{"formula": "trigonal barium silicide", "sg": "P-3m1, No. 164", "xc": "PBEsol with the coupling to phonons", "electronic heat capacity coefficient γ_el [mJ/(mol K²)]": 3.38}